Computed values

Task: estimate the r2SCAN+D3 result for Hg2Cl in I4/mmm.
Answer: magnetic moment 0.0 μB per atom